{"formula": "amorphous Si21.9Al10.8Ti3.2O59.6N4.5", "xc": "hybrid DFT (HSE06)", "remark": "a learned potential made the glass", "computed gap with tail states [eV]": 3.604}
{"formula": "Pm-3m ZrRu(110) on P63/m Si3N4(10-10)", "xc": "r2SCAN+rVV10 with HSE06 band edges", "remark": "this method failed a lab check: a barrier's change between two metals on one substrate", "electron barrier [eV]": 3.46, "hole barrier [eV]": 2.33}
{"formula": "AlTa2C MAX phase", "case": "absolute temperature 600 K", "xc": "DFT (r2SCAN)", "remark": "metallic, and in good metals electrons carry most of the heat; by r2SCAN, their part is 55 W/(m K) at 300 K; the lattice part leaves out scattering by electrons, so may be too high", "lattice thermal conductivity [W/(m K)]": 18, "isotopically pure lattice thermal conductivity [W/(m K)]": 18, "lattice thermal conductivity in 100 nm grains [W/(m K)]": 11, "lattice thermal diffusivity [mm²/s]": 6.5, "isochoric heat capacity [MJ/(m³ K)]": 2.73, "heat capacity weighted anharmonic linewidth percent of frequency": 1.0}
{"formula": "Au2LaSi", "sg": "#63", "xc": "DFT (r2SCAN)", "states at Fermi level with spin-orbit coupling [per eV per atom]": 0.48}
{"formula": "Hf2Ba3O7", "sg": "#139", "case": "absolute temperature 300 K", "xc": "DFT (r2SCAN)", "frequency below which heat is carried (50%) [cm-1]": 61, "frequency below which heat is carried (90%) [cm-1]": 297}
{"formula": "CsB7O12H2", "sg": "#15", "xc": "DFT (r2SCAN)", "elastic constant (C46) [GPa]": -1.0}
{"formula": "NaInGeSe4", "sg": "I-4", "xc": "r2SCAN+rVV10", "density [g/cm³]": 4.54, "energy above competing phases [meV/atom]": 14, "cohesive energy [eV/atom]": 3.36}
{"formula": "amorphous Zr-Co (45 at.% Co, balance Zr)", "xc": "DFT (r2SCAN)", "remark": "a learned potential made the glass", "harmonic heat capacity (100 K) [J/(g K)]": 0.223, "harmonic heat capacity (150 K) [J/(g K)]": 0.271, "harmonic heat capacity (200 K) [J/(g K)]": 0.293, "harmonic heat capacity (250 K) [J/(g K)]": 0.304, "harmonic heat capacity (300 K) [J/(g K)]": 0.310, "harmonic heat capacity (400 K) [J/(g K)]": 0.316}